Simulation summary

At the PBEsol+DMFT level, NbWB2 (Amm2) shows an electronic heat capacity coefficient γ of 3.912 mJ/(mol K²).
At the r²SCAN level, Zn₃Au₈Ag₂ (Cmmm) shows an energy above hull of 89 meV/atom, a cohesive energy of 2.95 eV/atom, a states at Fermi level of 0.26 per eV per atom, an unenhanced Sommerfeld coefficient of 7.9 mJ/(mol K²), a density of 14.05 g/cm³ and a formation energy with spin-orbit coupling of -0.060 eV/atom.
At the r²SCAN level, ZnPtPdZr (I4̄m2) shows an energy above hull of 68 meV/atom, a cohesive energy of 5.07 eV/atom, a states at Fermi level of 0.28 per eV per atom, an unenhanced Sommerfeld coefficient of 2.64 mJ/(mol K²), a density of 11.8 g/cm³ and a formation energy with spin-orbit coupling of -0.824 eV/atom.
According to r²SCAN, AlZnPd₄ (Pnma) has an energy above hull of 37 meV/atom, a cohesive energy of 4.19 eV/atom, a states at Fermi level of 0.35 per eV per atom, an unenhanced Sommerfeld coefficient of 4.98 mJ/(mol K²) and a density of 9.95 g/cm³.
At the PBEsol+DMFT level, AlTiSc₂C (P4/mmm) shows an electronic heat capacity coefficient γ of 6.385 mJ/(mol K²).
According to r2SCAN+rVV10, Ag₂SrCsTe₄ (I4mm) has an energy above hull of 9 meV/atom, a cohesive energy of 3.22 eV/atom, a states at Fermi level of 0.24 per eV per atom, an unenhanced Sommerfeld coefficient of 4.56 mJ/(mol K²), a density of 6.18 g/cm³ and a formation energy with spin-orbit coupling of -0.836 eV/atom.
According to r²SCAN, Ca2IrPdZn (Imm2) has an energy above hull of 19 meV/atom, a cohesive energy of 3.96 eV/atom, a states at Fermi level of 0.35 per eV per atom, an unenhanced Sommerfeld coefficient of 4.10 mJ/(mol K²), a density of 7.17 g/cm³ and a formation energy with spin-orbit coupling of -0.578 eV/atom.
According to r2SCAN+rVV10, BiSn₂Y₆Se₃ (C2/m) has an energy above hull of 32 meV/atom, a cohesive energy of 5.15 eV/atom, a states at Fermi level of 0.22 per eV per atom, an unenhanced Sommerfeld coefficient of 6.2 mJ/(mol K²), a density of 6.20 g/cm³ and a formation energy with spin-orbit coupling of -1.513 eV/atom.
According to r²SCAN, Ga₄IrRh₃La₂ (P4̄m2) has an energy above hull of 12 meV/atom, a cohesive energy of 5.14 eV/atom, a states at Fermi level of 0.44 per eV per atom, an unenhanced Sommerfeld coefficient of 10.3 mJ/(mol K²), a density of 9.32 g/cm³ and a formation energy with spin-orbit coupling of -0.866 eV/atom.
At the r²SCAN level, GaZn₄Au₂ (C2/m) shows an energy above hull of 55 meV/atom, a cohesive energy of 2.36 eV/atom, a states at Fermi level of 0.24 per eV per atom, an unenhanced Sommerfeld coefficient of 4.06 mJ/(mol K²), a density of 10.43 g/cm³ and a formation energy with spin-orbit coupling of -0.151 eV/atom.
According to PBEsol+DMFT, Mo₃Ti₃Ge₂Si (P6̄2m) has an electronic heat capacity coefficient γ of 21.582 mJ/(mol K²).
According to r²SCAN, Ti4GaSnN2 (P-6m2) has an energy above hull of 24 meV/atom, a cohesive energy of 5.53 eV/atom, a states at Fermi level of 0.49 per eV per atom, an unenhanced Sommerfeld coefficient of 9.20 mJ/(mol K²), a density of 6.23 g/cm³ and a formation energy with spin-orbit coupling of -1.230 eV/atom.
At the r²SCAN level, ZrMn₂S₄ (P4₁22) shows a vibrational entropy (50 K) of 21.0 J/(mol K), a vibrational entropy (100 K) of 67.9 J/(mol K), a vibrational entropy (200 K) of 153.3 J/(mol K), a vibrational entropy (298 K) of 214.9 J/(mol K), a vibrational entropy (600 K) of 331.1 J/(mol K) and a vibrational entropy (1000 K) of 419.3 J/(mol K).
According to PBEsol+DMFT, PbFeGe (Ima2) has an electronic heat capacity coefficient γ of 64.89 mJ/(mol K²).
At the r²SCAN level, AlMn₃Sc₂ (C2) shows an energy above hull of 11 meV/atom, a cohesive energy of 3.82 eV/atom, a states at Fermi level of 0.97 per eV per atom, an unenhanced Sommerfeld coefficient of 13.74 mJ/(mol K²) and a density of 4.42 g/cm³.
According to r²SCAN, Pu₃Cl₃F₅ (P6̄2m) has an energy above hull of 87 meV/atom, a cohesive energy of 5.03 eV/atom, a states at Fermi level of 0.84 per eV per atom, an unenhanced Sommerfeld coefficient of 21.9 mJ/(mol K²), a density of 6.02 g/cm³ and a formation energy with spin-orbit coupling of -3.333 eV/atom.
According to PBEsol+DMFT, Rh₂MgSi (Fm3̄m) has an electronic heat capacity coefficient γ of 2.720 mJ/(mol K²).
According to r²SCAN, Rh₆Mg₅Ge (Immm) has an energy above hull of 0.0 meV/atom, a cohesive energy of 4.34 eV/atom, a states at Fermi level of 0.36 per eV per atom, an unenhanced Sommerfeld coefficient of 10.3 mJ/(mol K²) and a density of 7.78 g/cm³.
According to PBEsol, quasi-harmonic to first order, at constant pressure, with the electrons' part, if any, Al₁₇BeFe₉ (I4mm) has a heat capacity at constant pressure at 300 K by PBEsol of 583 J/(mol K).
According to r2SCAN+rVV10, CrP₂S₆ (R3) has an isochoric heat capacity (50 K) of 38.7 J/(mol K), an isochoric heat capacity (100 K) of 99.9 J/(mol K), an isochoric heat capacity (200 K) of 164.7 J/(mol K), an isochoric heat capacity (298 K) of 191.7 J/(mol K), an isochoric heat capacity (600 K) of 215.1 J/(mol K) and an isochoric heat capacity (1000 K) of 220.5 J/(mol K).
At the r²SCAN level, RbO₄ (Cmce) shows an energy above hull of 0.0 meV/atom, a cohesive energy of 3.00 eV/atom, a states at Fermi level of 0.39 per eV per atom, an unenhanced Sommerfeld coefficient of 4.60 mJ/(mol K²) and a density of 2.62 g/cm³.
According to GGA-PBEsol, ScIn2AlN4 (P2/m) has a lowest optical phonon at the zone centre (negative if imaginary) of 124.3 cm⁻¹, a mean electronic relative permittivity of 8.656, a mean linear thermal expansion coefficient at 300 K of 10.42 10⁻⁶/K, a mean Grüneisen parameter at 300 K of 2.147, a heat capacity at constant pressure at 300 K of 162.72 J/(mol K) and an entropy at 298.15 K of 156.32 J/(mol K).
According to r²SCAN, RbCrO₃Cl (rubidium chlorochromate) (P2₁/c) has a vibrational entropy (50 K) of 37.2 J/(mol K), a vibrational entropy (100 K) of 82.8 J/(mol K), a vibrational entropy (200 K) of 147.0 J/(mol K), a vibrational entropy (298 K) of 191.4 J/(mol K), a vibrational entropy (600 K) of 281.4 J/(mol K) and a vibrational entropy (1000 K) of 353.4 J/(mol K).
At the r2SCAN+rVV10 level, Ge2SbS3 (P21/m) shows a vibrational entropy (50 K) of 31.2 J/(mol K), a vibrational entropy (100 K) of 79.2 J/(mol K), a vibrational entropy (200 K) of 156.6 J/(mol K), a vibrational entropy (298 K) of 210.0 J/(mol K), a vibrational entropy (600 K) of 310.8 J/(mol K) and a vibrational entropy (1000 K) of 386.4 J/(mol K).
At the r²SCAN level, IrCoMg₂P₂ (Ibam) shows an energy above hull of 114 meV/atom, a cohesive energy of 4.24 eV/atom, a states at Fermi level of 0.34 per eV per atom, an unenhanced Sommerfeld coefficient of 4.86 mJ/(mol K²), a density of 6.71 g/cm³ and a formation energy with spin-orbit coupling of -0.554 eV/atom.
At the r²SCAN level, Ag₂NiLa₈ (C2/m) shows an energy above hull of 30 meV/atom, a cohesive energy of 3.93 eV/atom, a states at Fermi level of 0.87 per eV per atom, an unenhanced Sommerfeld coefficient of 22.5 mJ/(mol K²) and a density of 6.88 g/cm³.
According to r²SCAN, YInP₂O₈ (I4̄m2) has a vibrational entropy (50 K) of 10 J/(mol K), a vibrational entropy (100 K) of 43 J/(mol K), a vibrational entropy (200 K) of 125 J/(mol K), a vibrational entropy (298 K) of 194 J/(mol K), a vibrational entropy (600 K) of 358 J/(mol K) and a vibrational entropy (1000 K) of 497 J/(mol K).
At the r²SCAN level, Cu₄Sr₃Si₄ (Immm) shows an energy above hull of 42 meV/atom, a cohesive energy of 3.98 eV/atom, a states at Fermi level of 0.43 per eV per atom, an unenhanced Sommerfeld coefficient of 11.0 mJ/(mol K²) and a density of 4.77 g/cm³.
At the a learned potential, harmonic, at constant volume, without any electrons' part, on a structure that the potential relaxed and DFT didn't level, SnNi₃Zn₄Mg₂₄O₃₂ (I4/mmm) shows a harmonic heat capacity at 298 K by a learned potential of 1222 J/(mol K).
At the PBEsol+DMFT level, SnMoSe4 (Cm) shows an electronic heat capacity coefficient γ of 6.906 mJ/(mol K²).
According to PBEsol+DMFT, MoZn7 (Fm-3m) has an electronic heat capacity coefficient γ of 6.336 mJ/(mol K²).
At the GGA-PBEsol level, A15 Mo3Ge (Pm-3n) shows a mean linear thermal expansion coefficient at 300 K of 6.349 10⁻⁶/K, a mean Grüneisen parameter at 300 K of 1.874, a heat capacity at constant pressure at 300 K of 94.56 J/(mol K) and an entropy at 298.15 K of 114.00 J/(mol K).